compound; symmetry; method; 450 nm reflectance [%]; 550 nm reflectance [%]; 633 nm reflectance [%]; 650 nm reflectance [%]
Al2CPtTi3; Fd-3m, No. 227; r2SCAN meta-GGA; 41; 46; 54; 54
Bi3La8SbTe4; R-3m, No. 166; r2SCAN+rVV10; 34; 31; 30; 29
CaRu4Si2; Cmmm, No. 65; r2SCAN meta-GGA; 66; 62; 61; 61
Co2CuSi2; P4/mbm; r2SCAN meta-GGA; 43; 47; 47; 47
Co2Hf3Zn3; P-62m, No. 189; r2SCAN meta-GGA; 52; 52; 54; 55
HoPt; Pnma, No. 62; r2SCAN meta-GGA; 48; 42; 45; 46
AlGeLa3; Fmmm, No. 69; r2SCAN meta-GGA; 56; 59; 56; 56
BaSrNi4Ge2; P-6m2; r2SCAN meta-GGA; 46; 44; 45; 48